{"compound": "BiSbO2S", "space_group": "P2_1/m, No. 11", "method": "r2SCAN+D4", "cell volume [Å³]": 199.9, "number of atoms in the cell": 10}
{"compound": "FrInS2", "space_group": "C2/c", "method": "r2SCAN+rVV10", "volume of the conventional unit cell (Z = 4) [Å³]": 551.9}